With PBEsol+DMFT, we obtain for Ti<sub>4</sub>IrCo in P4/mmm (+3.6% shear strain between [100] and [001]) a Sommerfeld coefficient of 10.650 mJ/(mol K²).

Calculations on ZrCo<sub>2</sub>P<sub>2</sub> in I4/mmm with PBEsol+DMFT yield a Sommerfeld coefficient of 18.300 mJ/(mol K²).

Calculations on Sr2NiO3Br in P4/nmm (on the lattice of Sr2NiO3Cl) with PBEsol+DMFT yield a Sommerfeld coefficient of 29.092 mJ/(mol K²).

With PBEsol+DMFT, we obtain for Ti<sub>2</sub>W<sub>2</sub>C<sub>3</sub> in R-3m a Sommerfeld coefficient of 9.114 mJ/(mol K²).

With PBEsol+DMFT, we obtain for the (0001) surface of Co<sub>3</sub>Ni<sub>2</sub> in R-3m (10.0 Å film) a Sommerfeld coefficient of 64.65 mJ/(mol K²).

With PBEsol+DMFT, we obtain for TiNbW2N4 in Pmm2 a Sommerfeld coefficient of 5.728 mJ/(mol K²).

With PBEsol+DMFT, we obtain for NbPt2Se3Te3 in P3m1 a Sommerfeld coefficient of 16.119 mJ/(mol K²).

Calculations on a freestanding sheet of Ni<sub>2</sub>BiS in Pmma (2 layers) with PBEsol+DMFT yield a Sommerfeld coefficient of 7.104 mJ/(mol K²).

Calculations on LaRuNAs in P4/nmm with PBEsol+DMFT yield a Sommerfeld coefficient of 3.064 mJ/(mol K²).

With PBEsol+DMFT, we obtain for TiMo<sub>2</sub>CN<sub>2</sub> in Cm a Sommerfeld coefficient of 2.466 mJ/(mol K²).

Calculations on TaCo3Al2 in P4/mmm with PBEsol+DMFT yield a Sommerfeld coefficient of 8.604 mJ/(mol K²).

Calculations on MoAs<sub>2</sub> in Cmc2<sub>1</sub> with PBEsol+DMFT yield a Sommerfeld coefficient of 1.710 mJ/(mol K²).